Simulation summary

Formula  Space group  Case  Functional  Result
CsInPo2  I4/mcm  -  HSE  calculated least direct gap 1.79 eV
Cr3SeCl7  P3m1  u: 7.0, double counting: following, kelvin: 600  PBEsol+DMFT at 600 K with U = 7 eV  magnetic ions' share of the states at the poorer edge of the gap by DMFT, taken as 0 if there is no gap or a wide band sets it 62 %